DFT results

| Formula | Method | Remark | Result | measured |
|---|---|---|---|---|
| cubic aluminum antimonide (110)/rhombohedral RbHoS$_{2}$(10$\bar{1}$4) heterointerface | r²SCAN+rVV10 with HSE06 band edges | 4f levels left out | valence offset (film less substrate) 1.60 eV; conduction offset (film less substrate) 0.00 eV | - |
| orthorhombic tin tungstate (100)/tetragonal Zr$_{3}$GeO$_{8}$(101) heterointerface | r²SCAN+rVV10 with HSE06 band edges | - | valence offset (film less substrate) 2.11 eV; conduction offset (film less substrate) -1.83 eV | - |
| F-43m InP(100) on F-43m InAs(100), fit 4 | r²SCAN+rVV10 with dielectric-dependent hybrid r²SCAN band edges | - | valence offset (film less substrate) -0.41 eV | - |
| trigonal lanthanum oxide (01$\bar{1}$1)/rhombohedral cesium oxide (0001) heterointerface | r²SCAN+rVV10 with HSE06 band edges | - | valence offset (film less substrate) -3.43 eV; conduction offset (film less substrate) -0.428 eV | - |
| cubic sodium chloride (100)/monoclinic Gd$_{3}$BiO$_{3}$(100) heterointerface | r²SCAN+rVV10 with HSE06 band edges | 4f levels left out | valence offset (film less substrate) -6.06 eV; conduction offset (film less substrate) 0.000342 eV | - |
| cubic copper tantalum sulfide (110)/orthorhombic bismuth tantalate (010) heterointerface | r²SCAN+rVV10 with HSE06 band edges | - | valence offset (film less substrate) 1.82 eV | - |
| P63mc AlN(11-20) on Fd-3m Si(110) | r²SCAN+rVV10 with HSE06 band edges | - | valence offset (film less substrate) -2.83 eV; conduction offset (film less substrate) 1.70 eV | the interface of Si with AlN: valence band offset 2.8 eV (in size, film, XPS), conduction band offset 2.3 eV (AlN's edge is the higher, film, evaluated from XPS band alignment) |
| C2/m SrBi2O4(100) on Fd-3m La2Hf2O7(110) | r²SCAN+rVV10 with HSE06 band edges | - | valence offset (film less substrate) 0.64 eV; conduction offset (film less substrate) -1.73 eV | - |
| tetragonal silver aluminum sulfide (110)/tetragonal silver gallium sulfide (110) heterointerface, coincidence cell 2 | r²SCAN+rVV10 | not checked against measurements | valence offset (film less substrate) -0.25 eV; conduction offset (film less substrate) 0.69 eV | - |
| cubic zinc selenide (110)/orthorhombic cadmium diphosphide (100) heterointerface, coincidence cell 2 | r²SCAN+rVV10 with HSE06 band edges | - | valence offset (film less substrate) -0.893 eV; conduction offset (film less substrate) -0.668 eV | - |
| orthorhombic rubidium trisulfide (110)/orthorhombic potassium trisulfide (110) heterointerface | r²SCAN+rVV10 with HSE06 band edges | - | valence offset (film less substrate) 0.0924 eV; conduction offset (film less substrate) 0.120 eV | - |
| F-43m AlP(100) on I-42d ZnSnP2(100), fit 3 | r²SCAN+rVV10 with HSE06 band edges | not checked against measurements | valence offset (film less substrate) -0.80 eV; conduction offset (film less substrate) -0.25 eV | - |
| P4/nmm PrOCl(001) on P-6m2 InSe(0001) | r²SCAN+rVV10 with HSE06 band edges | 4f levels left out | valence offset (film less substrate) -2.28 eV; conduction offset (film less substrate) 2.51 eV | - |
| orthorhombic germanium selenide (100)/cubic magnesium sulfide (100) heterointerface | r²SCAN+rVV10 with HSE06 band edges | - | valence offset (film less substrate) 1.22 eV; conduction offset (film less substrate) -1.28 eV | - |
| cubic potassium chloride (100)/cubic ruthenium ditelluride (100) heterointerface | r²SCAN+rVV10 with HSE06 band edges | - | valence offset (film less substrate) -2.02 eV; conduction offset (film less substrate) 3.88 eV | - |
| P-3m1 SrZn2P2(0001) on P-3m1 La2O3(0001) | r²SCAN+rVV10 with HSE06 band edges | - | valence offset (film less substrate) 3.10 eV; conduction offset (film less substrate) -0.726 eV | - |
| tetragonal Ba$_{3}$In$_{2}$O$_{6}$(001)/cubic magnesium selenide (100) heterointerface | r²SCAN+rVV10 with HSE06 band edges | - | valence offset (film less substrate) -1.72 eV; conduction offset (film less substrate) -2.14 eV | - |
| F-43m GaAs(110) on Pbca PdSe2(001) | r²SCAN+rVV10 with HSE06 band edges | - | valence offset (film less substrate) 0.12 eV | - |
| P42/mnm MnO2(100) on Fm-3m CaS(100) | r²SCAN+rVV10 with HSE06 band edges | - | valence offset (film less substrate) -1.12 eV; conduction offset (film less substrate) -2.74 eV | - |
| Pmn21 Cu2MgSiS4(010) on Pbam PbZrO3(011) | r²SCAN+rVV10 with HSE06 band edges | - | valence offset (film less substrate) 1.55 eV; conduction offset (film less substrate) 1.13 eV | - |
| tetragonal lanthanum oxytelluride (103)/trigonal CaMg$_{2}$Sb$_{2}$(0001) heterointerface | r²SCAN+rVV10 with HSE06 band edges | - | valence offset (film less substrate) -1.11 eV; conduction offset (film less substrate) 0.33 eV | - |
| hexagonal magnesium telluride (11$\bar{2}$0)/orthorhombic antimony trisulfide (101) heterointerface | r²SCAN+rVV10 with HSE06 band edges | - | valence offset (film less substrate) 0.0388 eV; conduction offset (film less substrate) 1.37 eV | - |
| cubic cesium chloride (110)/cubic indium phosphide (110) heterointerface | r²SCAN+rVV10 with HSE06 band edges | - | valence offset (film less substrate) -2.90 eV; conduction offset (film less substrate) 2.30 eV | - |
| cubic indium arsenide (100)/orthorhombic molybdenum trioxide (100) heterointerface | r²SCAN+rVV10 with HSE06 band edges | - | valence offset (film less substrate) 2.94 eV; conduction offset (film less substrate) 0.03 eV | - |
| cubic rubidium bromide (100)/cubic strontium oxide (100) heterointerface | r²SCAN+rVV10 with HSE06 band edges | - | valence offset (film less substrate) -1.84 eV; conduction offset (film less substrate) -1.26 eV | - |
| cubic zirconium oxysulfide (100)/cubic gallium arsenide (100) heterointerface, coincidence cell 2 | r²SCAN+rVV10 with HSE06 band edges | - | valence offset (film less substrate) -2.03 eV; conduction offset (film less substrate) 0.145 eV | - |
| I-42m Cu2CdGeTe4(001) on I-42d AgInS2(101) | r²SCAN+rVV10 with HSE06 band edges | - | valence offset (film less substrate) 0.84 eV; conduction offset (film less substrate) -0.09 eV | - |
| Fm-3m Cs2ZrCl6(111) on P-62m CaAgP(10-10) | r²SCAN+rVV10 with HSE06 band edges | - | valence offset (film less substrate) -4.59 eV; conduction offset (film less substrate) 0.193 eV | - |
| tetragonal cadmium germanium arsenide (110)/tetragonal cadmium silicon arsenide (110) heterointerface | r²SCAN+rVV10 with HSE06 band edges | - | valence offset (film less substrate) 0.270 eV; conduction offset (film less substrate) -0.729 eV | - |
| cubic lead sulfide (100)/tetragonal AlInAs$_{2}$(001) [zincblende (100)] heterointerface | r²SCAN+rVV10 with HSE06 band edges | - | valence offset (film less substrate) 0.09 eV | - |
| cubic strontium chloride (110)/cubic germanium(110) heterointerface | r²SCAN+rVV10 with HSE06 band edges | - | valence offset (film less substrate) -3.71 eV; conduction offset (film less substrate) 2.27 eV | - |
| hexagonal yttrium fluorosulfide (10$\bar{1}$0)/orthorhombic cesium lead bromide (010) heterointerface | r²SCAN+rVV10 with HSE06 band edges | - | valence offset (film less substrate) -1.09 eV; conduction offset (film less substrate) 0.773 eV | - |